Calculated properties

At the PBEsol + SOC level, TaNb₂Mo₃ (#123) shows a ρ(300 K) of 4.6 μΩ·cm.
At the r²SCAN+rVV10 level, CrSbTe4 (C2/m) shows a DOS at the Fermi level of 0.50 per eV per atom.
According to r2SCAN, CePt₂Ge₂ (#129) has a Bader volume averaged over Ce sites of 20.3 Å3, a Bader volume averaged over Pt sites of 22.5 Å3 and a Bader volume averaged over Ge sites of 15.2 Å3.
According to r2SCAN, BaTi₄(PO₄)₆ (#148) has a single-axis rms displacement u_rms (Ba, 298 K) of 0.136 Å, a single-axis rms displacement u_rms (Ti, 298 K) of 0.067 Å, a single-axis rms displacement u_rms (P, 298 K) of 0.067 Å and a single-axis rms displacement u_rms (O, 298 K) of 0.099 Å.
At the r2SCAN level, NbCrMnAl (#216) shows an imaginary part of the interband dielectric function at 0.5 eV of 41, an imaginary part of the interband dielectric function at 0.75 eV of 29, an imaginary part of the interband dielectric function at 1 eV of 22, an imaginary part of the interband dielectric function at 1.25 eV of 29, an imaginary part of the interband dielectric function at 1.5 eV of 29 and an imaginary part of the interband dielectric function at 2 eV of 30.
At the r²SCAN+rVV10 level, β-HgS (F-43m) shows a density of 7.54 g/cm3, an E_coh per atom of 2.11 eV atom⁻¹ and a Fermi-level density of states of 0.004 per eV per atom. Measurements on HgS (F-43m) find a density of 7.73 g/cm³ (β (black), powder) and a cohesive energy of 95 kcal/mol (four-coordinate structure).
According to r²SCAN+U+rVV10, RbCoInCl₆ (#5) has a local magnetic moment on Co of 2.68 μ_B.
According to TASK, Al5P2AsSb2 (Imm2) (at 3 GPa) has a theoretical direct band gap of 1.783 eV.
At the r2SCAN level, Sc₂GaAs (#63) shows a compression modulus of 84 GPa.
At the r²SCAN+rVV10 level, Cs₂PtSb₂ (#63) shows a compression modulus of 19 GPa.
At the r²SCAN+rVV10 with HSE06 band edges level, the BaO(100) [Fm3̄m]/Ba₂MgWO₆(100) [Fm3̄m] interface shows a VBM of BaO relative to Ba₂MgWO₆ of 0.81 eV and a CBM of BaO relative to Ba₂MgWO₆ of -0.25 eV.
According to r2SCAN, glassy Al₂O₃-La₂O₃ (molar ratio 68:32) (remark: a learned potential made the glass) has a static relative permittivity ε_r of 14.600.
According to LDA (VWN), Ni₂In₃ (#164) (under uniaxial strain of +1.2% in the [0001] direction) has a near-Fermi-level density of states (DOS, window half-width ≈ 0.2 eV) of 0.333 states/eV per atom.
According to r²SCAN+U, double perovskite Ba₂CoReO₆ has a magnitude of the Co spin magnetic moment with spin-orbit coupling of 2.60 μ_B, a magnitude of the Re spin magnetic moment with spin-orbit coupling of 0.39 μ_B and a net spin magnetic moment including spin–orbit interaction of 2.04 μB per formula unit.
According to r2SCAN, NiAs-type aluminum phosphide (#194) (at T = 300 K) has a third- to second-order force ratio F_3/F_2 in percent at classical thermal displacements of 18, a percentage of the inverse lifetime of heat-carrying phonons due to four-phonon collisions of 8 and a tunnelling contribution as a percentage of thermal conductivity of 5.
According to r2SCAN, the (010) face of TiNb₄In (#65) (top layer Nb, then Nb and Nb) has an electron work function of 4.50 eV.
At the DD-RSH-CAM level, scheelite calcium tungstate shows a theoretical VBM–CBM gap of 7.50 eV.
At the r2SCAN level, CeCuSbH (#156) shows a m_h* (ab plane) of 1.5 m₀ and a hole effective mass along [001] of 5.4 m₀.
According to r²SCAN+D3(BJ), ordered WTiS₃.₅Se₀.₅ (#156) (under biaxial strain of +1.5% in the (0001) plane) has a relative change in the (0001) interplanar spacing of -0.505 %.
According to r²SCAN+rVV10, glassy Si₀.₇Sr₀.₂₄Al₀.₀₆O₀.₄₁N₀.₈₈ (remark: a learned potential made the glass) has a phonon heat capacity C_v(500 K) in the harmonic approximation of 0.754 J g⁻¹ K⁻¹ and a phonon heat capacity C_v(600 K) in the harmonic approximation of 0.799 J g⁻¹ K⁻¹.
According to AM05, β-CuCNS (#160) has a formation energy of 0.21 eV atom⁻¹.
At the r2SCAN level, UFe₂P₂ (#139) shows a formation energy of -0.75 eV atom⁻¹.
At the HSE06 level, Na₂CuRhO₄ (#10) shows a theoretical VBM–CBM gap of 0.45 eV.
According to PET-OMAD-S (machine-learned potential), ordered Mg₀.₅Hg₀.₅SnS₂ (#10) has a lowest zone-centre optic mode frequency (negative when imaginary) of 50.59 cm-1.
At the r²SCAN+SOC level, the (101̄0) face of BaRh₂Sn (#194) (7.9 Å thick) (remark: doubtful) shows a near-Fermi-level density of states (DOS, window half-width ≈ 0.2 eV) of 0.810 states/eV per atom.
At the PBEsol level, LiBaScAs₂ (#119) shows a lowest zone-centre optic mode frequency (negative when imaginary) of 67.49 cm-1.
According to r²SCAN+rVV10, Cs₂GeSe₃ (#12) has a Bader volume averaged over Cs sites of 39.9 Å3, a Bader volume averaged over Ge sites of 16.1 Å3 and a Bader volume averaged over Se sites of 41.7 Å3.
According to r2SCAN, CaCdSn (#189) has a principal component of the electric field gradient at the calcium site of 1.60 ×10²¹ V/m², a (V_xx − V_yy)/V_zz at the Ca site of 0.69, an abs(C_Q) for Ca of 1.58 MHz, a maximum calcium nuclear quadrupole resonance (NQR) frequency of 0.321 MHz, a principal component of the electric field gradient at the cadmium site of -3.49 ×10²¹ V/m² and a (V_xx − V_yy)/V_zz at the Cd site of 0.28.
At the HSE06 level, K₃PaSn₂O₆ (#164) shows a theoretical VBM–CBM gap of 3.20 eV.
According to r2SCAN, YSc2PtGa3Ge2 (Amm2) has a formation energy of -0.86 eV atom⁻¹.
At the r²SCAN+rVV10 level, KNa₂YBr₆ (#146) shows a Bader partial charge averaged over K sites of 0.85 e, a Bader partial charge averaged over Na sites of 0.88 e, a Bader partial charge averaged over Y sites of 2.11 e and a Bader partial charge averaged over Br sites of -0.79 e.
At the r²SCAN+rVV10 shifted to the HSE06 gap level, C20H12N2O2 (P-1) shows a n(0) of 2.08, an ε_inf of 4.33, a n at 589 nm of 2.62, a Δn (long-wavelength limit) of 0.839, a Δn at 589 nm of 1.699 and an absorption threshold for vertical transitions at α = 1 μm⁻¹ of 2.02 eV.